DFT results

BaAgBi in P63/mmc
functional: MACE-MPA-0 (machine-learned potential)
conventional cell volume: 201.9 Å³
number of formula units Z: 2

InAu$_4$Ba$_5$ in P4/mmm
functional: r²SCAN
cell volume: 330.3 Å³
number of formula units Z: 1

Ag$_2$TeI$_4$ in I4/m
functional: HSE
volume of the unit cell (Z = 2): 556.8 Å³

BeRh$_2$Ru$_2$Si$_2$ in Pnma
functional: r²SCAN
volume of the conventional unit cell (28 atoms): 342.4 Å³

cubic HfO2 in Fm-3m
functional: r²SCAN
volume of the unit cell: 129.5 Å³
number of atoms in the cell: 12

CdLi$_3$ in Fm$\bar{3}$m
functional: PET-OMat-S (machine-learned potential)
unit cell volume (Z = 4): 292.0 Å³

γ-Sn$_3$N$_4$
functional: GGA-PBE
cell volume V: 764.1 Å³
number of atoms in the cell: 56

ZrCrSb in Pnma
functional: SevenNet-l3i5 (machine-learned potential)
unit cell volume (12 atoms): 230.4 Å³
volume per atom: 19.20 Å³

MgGa(CN$_2$)$_2$(OH) in Cc
functional: r2SCANh
conventional cell volume (Z = 8): 833.6 Å³
volume per atom: 10.42 Å³

AcH$_2$At in P$\bar{3}$m1
functional: r2SCAN+rVV10
unit cell volume (Z = 2): 189.8 Å³

Al$_2$YLaO$_6$ in Imm2
functional: MACE-MPA-0+D3(BJ) (machine-learned potential)
cell volume V (20 atoms): 212.4 Å³

MoCaBa$_2$O$_6$ in I4/m
functional: r²SCAN
conventional cell volume: 295.2 Å³
number of atoms in the cell: 20
volume per atom: 14.76 Å³

Ga$_2$NP in P3m1
functional: PET-MAD-S 1.6 (machine-learned potential)
conventional cell volume: 62.34 Å³
number of atoms in the cell: 4
volume per atom: 15.59 Å³

ZnLiNaS$_2$ in P3m1
functional: LDA+U
volume of the unit cell (Z = 1): 84.01 Å³
volume per atom: 16.80 Å³

ilmenite-type BiNaO$_3$
functional: r²SCAN
unit-cell volume (hexagonal axes, 30 atoms): 428.7 Å³

Hf$_5$Y$_2$La$_3$N$_{10}$ in C2/m
functional: GGA-PBEsol
unit cell volume (40 atoms): 538.4 Å³

H$_4$Pb$_2$CuO$_4$Br$_2$ in P4mm
functional: SevenNet-l3i5 (machine-learned potential)
conventional cell volume: 215.6 Å³
number of atoms in the cell: 13

Al$_3$Pt in P6$_3$/mmc
functional: HSE03
cell volume V: 126.8 Å³
number of atoms in the cell: 8

CdZn2Te3 in I-4m2
functional: GGA-PBEsol
unit cell volume: 358.9 Å³
number of atoms in the cell: 12
volume per atom: 29.91 Å³

Ga$_2$TeSe$_2$ in Cc
functional: r2SCAN+rVV10
unit cell volume (20 atoms): 539.8 Å³

In$_3$Ba$_7$O$_2$ in Cmmm
functional: SevenNet-l3i5 (machine-learned potential)
unit cell volume: 829.5 Å³
number of atoms in the cell: 24

CoFe$_8$YGe$_2$ in I4$_1$/amd
functional: GGA-PBE
unit cell volume (Z = 4): 642.7 Å³
volume per atom: 13.39 Å³

W$_5$Li$_7$O$_{16}$ in Cm
functional: r²SCAN
unit cell volume: 567.8 Å³
number of atoms in the cell: 56
volume per atom: 10.14 Å³

ZnSr$_4$Ba in P4/mmm
functional: GGA-PBEsol
volume of the conventional unit cell: 266.0 Å³
number of atoms in the cell: 6